spinel ZnY2Se4, hole self-trapping; r2SCAN+rVV10 (remark: no self-trapped carrier was found); trapping energy: 0.00 eV
LiSbF6 (No. 148), hole self-trapping; r2SCAN; trapping energy: 1.75 eV; level above valence band: 4.68 eV; distortion energy: 2.93 eV